DFT results

Task: estimate the r2SCAN meta-GGA result for hexagonal indium nitride.
Answer: volume of the conventional unit cell 62.27 Å³ and number of atoms in the cell 4

Task: estimate the EAM (force field) result for TiAl in P-6m2.
Answer: unit cell volume (Z = 1) 33.16 Å³

Q: What does DFT-LDA give for ordered Rb0.5Na0.5ZnP in P4mm?
A: The conventional cell volume is 127.1 Å³ and the number of atoms in the cell is 6.

Q: What does r2SCAN meta-GGA give for Li5Mg2N3 in R-3m?
A: The unit cell volume (hexagonal axes, 30 atoms) is 312.9 Å³.

Q: What does r2SCAN meta-GGA give for Zr3MnO in Pm-3m?
A: The unit cell volume (Z = 1) is 88.03 Å³ and the volume per atom is 17.61 Å³.

Q: What does DFT-LDA give for ScBN2 in R-3m?
A: The volume of the conventional unit cell (hexagonal axes) is 96.78 Å³ and the number of atoms in the cell is 12.

Q: What does HSE06 hybrid DFT give for AuSnSb in P3m1?
A: The volume of the unit cell is 74.57 Å³ and the number of formula units Z is 1.

Task: estimate the SevenNet-0 (machine-learned potential) result for Co3AuIn5Sn3 in Cm.
Answer: cell volume 505.6 Å³ and number of formula units Z 2

Task: estimate the PET-OMat-S (machine-learned potential) result for orthorhombic lanthanum scandate.
Answer: volume of the conventional unit cell 271.4 Å³, number of atoms in the cell 20 and volume per atom 13.57 Å³

Task: estimate the GGA-PBE result for Tb2Mn3Ni9As7 in P-6.
Answer: unit cell volume 297.8 Å³ and number of atoms in the cell 21

Q: What does r2SCAN meta-GGA give for ScCd15 in P4/mmm?
A: The volume of the conventional unit cell (16 atoms) is 345.4 Å³.

Q: What does r2SCAN meta-GGA give for Ba2MgAg3Zn4 in P-4m2?
A: The volume of the unit cell (10 atoms) is 237.7 Å³.

Q: What does PET-MAD-S 1.6 (machine-learned potential) give for cubic aluminum phosphide?
A: The unit cell volume is 164.2 Å³ and the number of atoms in the cell is 8.

Q: What does r2SCAN+D3(BJ)-ATM give for Mg2CuInS4 in I-42m?
A: The unit-cell volume (Z = 2) is 346.8 Å³.

Q: What does GGA-PBEsol give for Ag3Au3In2 in P-6m2?
A: The cell volume is 142.4 Å³ and the number of formula units Z is 1.

Task: estimate the GGA-PBEsol result for MnZnO2 in Cm.
Answer: cell volume V (8 atoms) 96.81 Å³

Q: What does SevenNet-l3i5 (machine-learned potential) give for TaCo in Pmma?
A: The unit cell volume is 172.4 Å³, the number of formula units Z is 6 and the volume per atom is 14.37 Å³.

Task: estimate the r2SCAN meta-GGA result for MnFeCo2 in P4/mmm.
Answer: conventional cell volume (4 atoms) 45.92 Å³ and volume per atom 11.48 Å³

Q: What does DFT-LDA give for SrAg3Ga2 in P6/mmm?
A: The unit cell volume is 118.2 Å³, the number of formula units Z is 1 and the volume per atom is 19.71 Å³.

Q: What does r2SCAN meta-GGA give for ordered CaGe0.5Si0.5N2 in Pc?
A: The conventional cell volume is 207.5 Å³ and the number of atoms in the cell is 16.

Task: estimate the GGA-PBEsol result for Fe2Co3Pt in Cmmm.
Answer: unit cell volume (Z = 2) 139.9 Å³

Task: estimate the r2SCAN+rVV10 result for PtZnGe in F-43m.
Answer: unit cell volume 204.8 Å³, number of atoms in the cell 12 and volume per atom 17.07 Å³

Q: What does r2SCAN+rVV10 give for ferric chloride (FeCl3) in R-3c?
A: The volume of the conventional unit cell (hexagonal axes, 24 atoms) is 500.2 Å³.

Q: What does r2SCAN+rVV10 give for PaO(BO3) in Pmma?
A: The cell volume is 182.6 Å³ and the number of atoms in the cell is 12.

Task: estimate the r2SCAN meta-GGA result for Np4CN3 in P4/mmm.
Answer: cell volume 123.2 Å³ and number of formula units Z 1

Q: What does r2SCAN meta-GGA give for Y3GeS2 in P-3m1?
A: The cell volume V (Z = 1) is 137.0 Å³ and the volume per atom is 22.84 Å³.

Q: What does GGA-PBE give for YTi2Co3Si3 in Amm2?
A: The volume of the unit cell is 255.2 Å³, the number of formula units Z is 2 and the volume per atom is 14.18 Å³.

Task: estimate the MACE-MPA-0 (machine-learned potential) result for FeAl6 in Cmcm.
Answer: unit-cell volume 415.6 Å³ and number of formula units Z 4

Q: What does r2SCAN+rVV10 give for InSbTe in R-3m?
A: The unit cell volume (hexagonal axes, 18 atoms) is 632.2 Å³.

Task: estimate the r2SCAN meta-GGA result for Li3Pm2ErS6 in C2/m.
Answer: unit-cell volume 509.0 Å³ and number of formula units Z 2

Task: estimate the r2SCAN+rVV10 result for CaYAgS3 in C2/m.
Answer: volume of the conventional unit cell 524.2 Å³ and number of formula units Z 4

Task: estimate the r2SCAN+rVV10 result for wurtz-stannite Ag2CdSnS4.
Answer: cell volume 386.9 Å³ and number of atoms in the cell 16